Calculated properties

Q: What does r²SCAN give for hexagonal YAu3 in P63/mmc, #194?
A: The plasma energy ħω_p is 5.46 eV, the square root of the mean-square Fermi velocity is 8.10 ×10⁵ m/s, the λ × ρ_0 is 14.0 ×10⁻¹⁶ Ω m², the smallest principal plasma frequency is 5.03 eV, the largest principal plasma frequency is 5.66 eV and the resistivity scaling figure of merit ρλ for the best axis is 13.1 ×10⁻¹⁶ Ω m².

Task: estimate the r²SCAN result for tetragonal MnNiRh6 in P4/mmm, #123.
Answer: plasma energy ħω_p 4.92 eV, square root of the mean-square Fermi velocity 3.18 ×10⁵ m/s, λ × ρ_0 7.41 ×10⁻¹⁶ Ω m², smallest principal plasma frequency 4.54 eV, largest principal plasma frequency 5.10 eV and resistivity scaling figure of merit ρλ for the best axis 6.99 ×10⁻¹⁶ Ω m²